Computed values

1. Ta5WCr4 (space group P4/mmm): r2SCAN+rVV10 formation energy 0.07 eV atom⁻¹
2. BaCaRuGaO6 (space group F-43m): DFT-PBEsol (remark: not the ground state) formation energy -2.03 eV atom⁻¹